First-principles data

r2SCAN+rVV10 with HSE06 band edges run on Pnma Ca2Sn(001) on R-3 MgTiO3(01-12) finished: ΔE_v (Ca2Sn relative to MgTiO3) = 4.78 eV, ΔE_c (Ca2Sn relative to MgTiO3) = -0.11 eV
r2SCAN+rVV10 with HSE06 band edges run on hexagonal aluminum nitride (11-20) grown on rhombohedral gallium oxide (01-12) finished: ΔE_v (AlN relative to Ga2O3) = 0.784 eV, ΔE_c (AlN relative to Ga2O3) = 1.79 eV; vs lab value: the interface of AlN with Ga2O3 (β): valence band offset 0.55 eV (AlN's edge is the higher, Ga2O3 deposited by PLD, XPS Kraut method), conduction band offset 1.39 eV (in size, AlN by CVD)